DFT results

DFT-HSE06 predicts that cubic Co4V4Si3Ge (P-43m) has a mixing enthalpy with respect to F-43m VCoGe and F-43m VCoSi of 1.119 meV per atom and a harmonic mean of the directional hole effective masses of 1.308 m_0.